Simulation summary

With r²SCAN, we obtain for tetragonal B2 Mn2 Y1 [#139] a magnetic moment of 0.00 μB per atom.

With r²SCAN, we obtain for Ca2La3GeAs2N [Cmcm] a magnetic moment of 0.00 μB per atom.

With r2SCAN+rVV10, we obtain for tetragonal barium hydride iodide [#129] a magnetic moment of 0.00 μB per atom.

Calculations on RuBr3F [P2/c] with r2SCAN+rVV10 yield a magnetic moment of 0.00 μB per atom.

With HSE06+D3, we obtain for rhombohedral Al1 As1 Cd1 Se1 [#160] a magnetic moment of 0.00 μB per atom.

Calculations on the (10-11) surface of MnGe [P6/mmm] (10.8 Å film) with LDA yield a magnetic moment of 1.27 μB per atom.

With r²SCAN, we obtain for TiTa3V2C [Fd-3m] a magnetic moment of 0.00 μB per atom.

With rev-vdW-DF2, we obtain for D022 TaPd3 [I4/mmm] a magnetic moment of 0.00 μB per atom.

With GGA-PBEsol, we obtain for Ti3Mg2 [R-3m] a magnetic moment of 0.39 μB per atom.

With HSE06+D3, we obtain for orthorhombic Pb3 S4 Sr1 [#65] a magnetic moment of 0.00 μB per atom.

With HSE, we obtain for the (110) facet of orthorhombic Co2 Fe3 Ni1 Pt4 [#25] (8.6 Å thick film) a magnetic moment of 1.65 μB per atom.

With GGA-PBEsol, we obtain for CoAg [R-3m] (-0.8% biaxial strain in the (0001) plane) a magnetic moment of 0.85 μB per atom.